Computed values

Crystal & Symmetry & Functional & Result \\
\hline
Co (cobalt) & Fd$\bar{3}$m & EAM (force field) & unit-cell volume 292.4 Å³; number of atoms in the cell 24; volume per atom 12.18 Å³ \\
Cu$_{2}$InAlTeS$_{3}$ & P1 & r2SCAN meta-GGA & unit-cell volume 173.8 Å³; number of atoms in the cell 8; volume per atom 21.73 Å³ \\
AlBa$_{2}$NbO$_{6}$ & P4/mmm & DFT (PBEsol) & unit-cell volume (10 atoms) 126.8 Å³; volume per atom 12.68 Å³ \\
ilmenite CoVO$_{3}$ & R$\bar{3}$ & r²SCAN+rVV10 & unit-cell volume (hexagonal axes) 292.8 Å³; number of atoms in the cell 30 \\